Computed values

| compound | space group | method | electron Fröhlich coupling constant | stabilisation energy of the electron polaron [meV] | hole Fröhlich parameter α_h | h⁺ polaron binding energy [meV] |
|---|---|---|---|---|---|---|
| B-V2O5 | C2/c | r²SCAN | 2.08 | 169 | 2.04 | 171 |